Simulation summary

When Sr2NiGa5Si (Pmma) is calculated with r²SCAN, the magnetic moment is 0.00 μB per formula unit.

When Ta₂Nb₂Pb₂C₃ (No. 164) is calculated with r²SCAN, the magnetic moment is 0.00 μB/formula unit.

When Cr3Co (Pm-3n) is calculated with OFR2, the total moment μ_tot is 1.96 μB per formula unit.

We ran PBE on LuRuB₂ (No. 62) and found that its net moment per formula unit is 0.00 μB.

We ran r²SCAN on ScSnH (No. 187) and found that its net magnetisation per formula unit is 0.00 μ_B.

We ran r2SCAN+rVV10 on BiCuOTe (P4/nmm) and found that its magnetic moment is 0.00 μB/formula unit.

When Mg₂ZnGa₂ (No. 127) is calculated with r²SCAN, the total spin moment per formula unit is 0.00 μB.

When AlB₃₁N₃₂ (No. 215) is calculated with HSE06, the magnetic moment is 0.00 μB per formula unit.

When Np₂Cr₂C₃ (No. 12) is calculated with r²SCAN, the magnetic moment per formula unit is 0.00 μB.

We ran r²SCAN on Gd₆Zn₂₃ (No. 225) and found that its total spin moment is 0.00 μB per formula unit.

We ran r²SCAN on TiFeH₂ (No. 65) and found that its net magnetisation per formula unit is 0.00 μ_B.

We ran HSE06+D3 on yttrium nickel borocarbide (No. 139) and found that its magnetic moment is 0.00 μB/formula unit.

We ran r²SCAN on double perovskite Ba₂CdOsO₆ (remark: another spin order may be lower) and found that its total spin moment is 2.0 μB per formula unit.

When Cd₂P₃Cl (No. 15) is calculated with r2SCAN+rVV10, the magnetic moment is 0.00 μB per formula unit.

When Bi₈S₃ (No. 166) is calculated with r²SCAN, the magnetic moment is 0.00 μB/formula unit.

We ran AM05 on MnSn₂TaO₈ (No. 44) (remark: another spin order may be lower) and found that its total moment μ_tot is 3.98 μB per formula unit.

We ran HSE06 on In₂(PO₄)F (No. 33) and found that its magnetic moment is 0.00 μB per formula unit.

We ran HSE06 on Cd3Zn17O20 (P-4) and found that its total spin moment is 0.00 μB/formula unit.

We ran r2SCAN+U on LaCrSbO₆ (No. 9) and found that its magnetic moment is 0.00 μB per formula unit.

We ran PBE on Cs5CuSe3 (R3m) and found that its net magnetic moment is 0.00 μB per formula unit.

We ran r²SCAN on Co3Rh4Pt (P63/mmc) and found that its total magnetic moment per formula unit is 9.3 μB.

We ran r2SCAN+rVV10 on TlIrO3 (P63/mmc) and found that its magnetic moment is 0.00 μB per formula unit.

We ran r²SCAN on cubic cadmium fluoride and found that its net moment is 0.00 μB/formula unit.

When Ta₃NbNi₂ (No. 22) is calculated with r²SCAN, the magnetic moment is 0.00 μB/formula unit.

When Co₂AlGe (No. 123) is calculated with LDA (VWN), the total magnetic moment per formula unit is 0.91 μB.

We ran r²SCAN on MoB₂O₆ (No. 3) and found that its total magnetic moment is 0.00 μB per formula unit.

We ran PBE+U on Eu₅Au₂Sb (No. 140) (remark: another spin order may be lower) and found that its net magnetisation per formula unit is 36.86 μ_B.

We ran PBE on HfCoSi (F-43m) (remark: another spin order may be lower) and found that its total moment μ_tot is 0.82 μB per formula unit.

When full-Heusler FeCo₂Ge is calculated with r²SCAN, the total magnetic moment is 6.00 μB per formula unit.

When Ni₁₅GaGe₄ (No. 123) is calculated with r²SCAN, the total spin moment per formula unit is 1.78 μB.

We ran PBE on SrZnSiO₄ (No. 9) and found that its net magnetic moment is 0.00 μB per formula unit.

When HfMoSi (No. 62) is calculated with r²SCAN, the total spin moment is 0.00 μB/formula unit.